First-principles data

Calculations on double perovskite lanthanum nickel manganite in P2₁/c with r²SCAN+U yield a density-of-states mass of conduction electrons of 1.1 mₑ, a CB effective density of states at 300 K of 2.9e+19 per cm³, an energy separation to the next conduction band of the same spin of 0.00 eV, an energy distance to the bottom of the conduction band of opposite spin of 1.04 eV, a valence-band hole effective mass of 1.0 mₑ and a hole DOS effective mass of 1.5 mₑ.
With HSE, we obtain for InZrF₅ in P2₁/c an optical permittivity ε_opt of 3.06, an optical index n of 1.75, a n_max − n_min of 0.054, a sub-gap reflectivity R of 0.074 and an electronic polarizability of 10.3 Å³ per formula unit.
With SevenNet-l3i5 (machine-learned potential), we obtain for Sr₂CN₂F₂ in P3̄m1 (ε_[11̄00] = -1%, uniaxial) a V/N of 17.3 Å^3/atom.
With PET-MAD-S 1.6 (machine-learned potential), we obtain for ordered Mg₀.₇₅Zn₀.₂₅O in Pmmm (external pressure of 16 GPa) a mean κ_lat (T = 300 K) of 36.22 W/m-K and an average lattice thermal conductivity of the isotopically pure crystal at 300 K of 38.77 W/m-K.